Calculations on a (001) slab of Ag2HgSiTe4 (space group No. 121) (outermost layer a half-occupied layer of Ag, subsurface 2 Te, from the bulk band edges) with HSE06 hybrid DFT yield a surface electron affinity of 4.29 eV.
With r2SCAN+D3(BJ), we obtain for a (100) slab of ScIn2AlN4 (space group No. 82) (9.6 Å thin film) a surface electron affinity of 5.05 eV.
Calculations on the (11-20) surface of Ce3BeCrS7 (space group P63) (ending in Ce over CeS2, 2 S, Ce and 2 S, from the bulk band edges) with r2SCAN meta-GGA yield a surface electron affinity of 2.80 eV.
Calculations on the (010) surface of LaSeO3F (space group P-1) (13.4 Å film) with DFT (PBEsol) yield a surface electron affinity of 1.55 eV.
Calculations on the (110) surface of Sr3Fe2O8 (space group C2/m) (ending in half a plane of Sr over Sr and O, from the bulk band edges) with HSE06 hybrid DFT yield a surface electron affinity of 3.05 eV.
With r2SCAN meta-GGA, we obtain for a (010) slab of MgMn2Se3 (space group No. 71) (outermost layer MgMn2Se3, subsurface MgMn2Se3, from the bulk band edges) a surface electron affinity of 3.07 eV.
Calculations on a (101) slab of MgGa2SnN4 (space group No. 121) (outermost layer a half-occupied layer of Mg, subsurface N, from the bulk band edges) with r2SCAN meta-GGA yield a surface electron affinity of 3.87 eV.
Calculations on the (21-1) surface of Zn3(HPO4)(SeO3)2·H2O (space group P-1) (ending in O over HO8Se, from the bulk band edges) with HSE06 hybrid DFT yield a surface electron affinity of 2.27 eV.
Calculations on a (100) slab of Zn2SnO4 (dizinc stannate) (space group No. 91) (outermost layer a half-occupied layer of Zn2O4, subsurface ZnSn, from the bulk band edges) with HSE06 hybrid DFT yield a surface electron affinity of 3.88 eV. When Zn2SnO4 (Fd-3m) is measured, the surface electron affinity is 4.1 eV.
Calculations on the (11-20) surface of Sr6ScGa(BO3)6 (space group R-3) (ending in SrO over Sr, from the bulk band edges) with HSE06 hybrid DFT yield a surface electron affinity of -1.62 eV.
With r2SCAN+rVV10, we obtain for a (100) slab of ordered AgTe0.5S1.5 (space group No. 36) (outermost layer S, subsurface Ag, from the bulk band edges) a surface electron affinity of 4.05 eV.
With HSE06 hybrid DFT, we obtain for the (01-11) surface of CaZn2N2 (space group P-3m1) (ending in N over CaZn2, from the bulk band edges) a surface electron affinity of 1.38 eV.